{"compound": "C6H13O3P", "space_group": "P21/m", "method": "r²SCAN+rVV10", "second-order elastic constant C44 [GPa]": 6.0, "second-order elastic constant C55 [GPa]": 9.9, "second-order elastic constant C66 [GPa]": 6.9, "second-order elastic constant C15 [GPa]": -0.5, "second-order elastic constant C25 [GPa]": 2.1, "second-order elastic constant C35 [GPa]": -2.8}
{"compound": "ZnSnSb2 (110)/InGaSb2 (100) [zincblende (110)] junction", "method": "r²SCAN+rVV10 with dielectric-dependent hybrid r²SCAN band edges", "remark": "not checked against measurements", "valence band step from InGaSb2 to ZnSnSb2 [eV]": -0.02, "conduction band step from InGaSb2 to ZnSnSb2 [eV]": 0.25}